Calculated properties

| Compound | Space group | System | Theory | Remark | Result |
|---|---|---|---|---|---|
| SrZnO2 | Pnma | interstitial Mg | DFT-r2SCAN | with one Zn atom pushed out of its site, with the framework broken | binding energy (BE) of one additional Mg atom -1.40 eV |
| Gd<sub>3</sub>Y<sub>5</sub>O<sub>12</sub> | P1 | interstitial Mg (Mg<sub>i</sub>) | DFT-r2SCAN | - | binding energy (BE) of one additional Mg atom -3.23 eV; insertion voltage V<sub>ins</sub> (one Mg atom added) -1.61 V; relaxation volume of one Mg interstitial 14.7 Å^3; Δμ<sub>tot</sub> of the cell upon incorporation of a single Mg atom 2 μ_B |
| Ta4N5 | I4/m | interstitial Mg | DFT-r2SCAN | - | binding energy (BE) of one additional Mg atom 0.27 eV; insertion voltage V<sub>ins</sub> (one Mg atom added) 0.14 V; relaxation volume of one Mg interstitial 4.5 Å^3; Δμ<sub>tot</sub> of the cell upon incorporation of a single Mg atom 0.00 μ_B |